First-principles data

With r²SCAN, we obtain for Cs₂B₁₂H₁₂ (space group Fm3̄) a B/G of 2.11, a compressional wave velocity of 3.03 km s⁻¹, a sound velocity v_T (shear mode) of 1.63 km s⁻¹, an average sound velocity of 1.82 km s⁻¹, a θ_D of 226 K and a κ_min of 0.61 W/m-K.